## CaPdRhP2 (I-4m2)
PET-OMat-S (machine-learned potential) results
conventional cell volume (10 atoms): 163.8 Å³

## BaGaBi (P3m1)
LDA results
conventional cell volume: 94.68 Å³
number of formula units Z: 1

## cubic Ni2AgSn (Fm-3m)
r2SCAN results
conventional cell volume: 229.4 Å³
number of atoms in the cell: 16

## trigonal LaAgOSe (P3m1)
SevenNet-l3i5+D3(BJ) (machine-learned potential) results
conventional cell volume: 92.45 Å³
number of atoms in the cell: 4

## monoclinic IrCoNi2Si4 (Pm)
PBE results
conventional cell volume (8 atoms): 102.4 Å³

## rhombohedral CaZnAsBr (R3m)
LDA results
conventional cell volume (hexagonal axes): 380.1 Å³
number of atoms in the cell: 12

## rhombohedral ZnI2 (R-3m)
MACE-MPA-0+D3(BJ) (machine-learned potential) results
conventional cell volume (hexagonal axes): 556.4 Å³
number of atoms in the cell: 18

## cubic Mn2BeAl (F-43m)
OFR2 results
conventional cell volume (Z = 4): 166.9 Å³
volume per atom: 10.43 Å³